First-principles data

Ba<sub>2</sub>MgSn<sub>2</sub> in Cmcm by r2SCAN => formation energy per atom -0.74 eV per atom
CsOH·4H2O in P1 by r2SCAN+rVV10 => formation energy per atom -1.16 eV per atom